Calculated properties

| Compound | Space group | Case | Theory | Surface relaxation Δz of the outer Y atoms (relative to the slab center, outward positive) [Å] | Surface relaxation Δz of the outer Sn atoms (relative to the slab center, outward positive) [Å] |
|---|---|---|---|---|---|
| YAgSn₂Se₄ | P2/m, no. 10 | (100) facet, terminated by half a layer of YSn, with 2 Se beneath | r²SCAN+rVV10 | -2.01 | 0.39 |